Calculated properties

compound; symmetry; system; functional; remark; result
monoclinic Ag2Al2S3Te; C2; Te-on-Al antisite defect (Te_{Al}); r²SCAN with HSE06 band edges; -; emission width at 300 K (electron capture at charge +1) 0.38 eV
HfZrTi2Mn8; Cm; -; r²SCAN; -; "density 7.24 g/cm³; cohesive energy 4.07 eV/atom; states at Fermi level 0.613 per eV per atom"
hexagonal Rh3Sc5; P6_3/mcm; -; r²SCAN; -; energy of formation -0.8 eV/atom
tetragonal BaFMgSb; P4/nmm; evaluated at temperature T = 600 K; r²SCAN+rVV10; -; "lattice thermal conductivity 2.1 W/(m K); isotopically pure lattice thermal conductivity 2.1 W/(m K); lattice thermal conductivity in 100 nm grains 1.6 W/(m K); lattice thermal diffusivity 1.3 mm²/s; isochoric heat capacity 1.59 MJ/(m³ K); heat capacity weighted anharmonic linewidth percent of frequency 3.8"
Ti2AgC; Pmmn; -; r²SCAN; -; calculated band gap 0.0 eV
MgS (100) [Fm-3m]/Si (110) [Fd-3m], coincidence cell 4; -; -; r²SCAN+rVV10 with HSE06 band edges; -; "valence offset (film less substrate) -2.94 eV; conduction offset (film less substrate) -0.224 eV"
Ni2ScSbO6; R3; -; r²SCAN+U; -; "spontaneous polarisation 81.3 μC/cm²; switching barrier upper bound 199 meV/atom; polar well depth upper bound 58.2 meV/atom; ideal switching field upper bound 114 MV/cm; non-polar reference's energy above the crystal 58.2 meV/atom"
stannite Cu2GeHgTe4; I-42m; -; r²SCAN+rVV10; -; "absorption of a small sphere in water (400 to 700 nm) 9.6 μm²/μm³; absorption of a small sphere in water (700 to 1350 nm) 4.8 μm²/μm³"
ScZrPdIn; P4mm; -; r²SCAN; -; "interband ε2 (0.5 eV) 50; interband ε2 (0.75 eV) 39; interband ε2 (1 eV) 34; interband ε2 (1.25 eV) 21; interband ε2 (1.5 eV) 19; interband ε2 (2 eV) 19"
PoTe2; P-3m1; -; HSE06+D3; -; energy of formation 0.0 eV/atom
RbMn4(PO4)3; Pnnm; -; r²SCAN+U; -; Curie Weiss temperature -30 K
tetragonal AuGa2MnRh4; P4/mmm; -; r²SCAN; -; states at Fermi level with spin-orbit coupling 0.58 per eV per atom
Ac2O2Te; I4/mmm; -; r²SCAN; -; "energy above hull 0.0 meV/atom; cohesive energy 6.28 eV/atom; density 8.24 g/cm³; formation energy with spin-orbit coupling -3.278 eV/atom"
rhombohedral Cs3NaNp3S8; R-3m; -; r²SCAN+rVV10; -; "effective density of valence states at 300 K 1.8e+20 per cm³; distance to the next valence band of its spin 0.01 eV; distance to the valence top of the other spin 0.04 eV"
hexagonal InNTi2; P6_3/mmc; -; r²SCAN; -; "resistivity from phonons at 300 K (in the basal plane) 32.91 μΩ cm; resistivity from phonons at 300 K (along c) 36.25 μΩ cm; electron-phonon coupling constant λ 0.449; electrons' mean free path at 300 K 6.461 nm"
monoclinic HfMgN4Nb2; P2/m; -; r²SCAN; -; "colour CIELAB (L*) 80; colour CIELAB (a*) 2; colour CIELAB (b*) 24; colour CIELAB (C*) 24"
CrB-type calcium monosilicide; -; -1% strain applied along the [100] axis; SevenNet-0 (machine-learned potential); -; lowest optical phonon at the zone centre (negative if imaginary) 120.0 cm⁻¹
orthorhombic AuBa2Pd2; Immm; -; r²SCAN; metallic, and in good metals electrons carry most of the heat; "bulk over shear modulus 2.99; longitudinal sound speed 3.03 km/s; transverse sound speed 1.46 km/s; mean sound speed 1.64 km/s; Debye temperature 164 K; minimum lattice thermal conductivity 0.37 W/(m K)"
trigonal BaCaIn2Pd2; P-3m1; -; r²SCAN; -; "field gradient Vzz (In) 10.7 ×10²¹ V/m²; field gradient's asymmetry (In) 0.00; quadrupole coupling size (In) 199 MHz; highest NQR line (In) 33.1 MHz"
I4/mcm Hf2Si(001) on F-43m AlP(110); -; -; r²SCAN+rVV10 with HSE06 band edges; this method failed a lab check: a barrier's change between two metals on one substrate; "electron barrier 0.87 eV; hole barrier 1.40 eV"
BaCaBiAsO6; R3; on the lattice of BaCaBiSbO6; r²SCAN; -; static permittivity 61
IrO2F; Cc; at 600 K; r²SCAN; "metallic, and in good metals electrons carry most of the heat; the lattice part leaves out scattering by electrons, so may be too high"; "lattice thermal conductivity (a) 8.8 W/(m K); lattice thermal conductivity (b) 8.1 W/(m K); lattice thermal conductivity (c) 11 W/(m K)"
RbSmO2 (10-14) [R-3m] covered by TaN (10-11) [P-62m]; -; -; r²SCAN+rVV10; -; "shortest distance across 2.03 Å; interface dipole 3.56 eV"
WMoTe3Se; P3m1; -; r²SCAN+rVV10 shifted to the HSE06 gap; -; "refractive index at 589 nm (across c) 4.88; refractive index at 589 nm (along c) 3.86"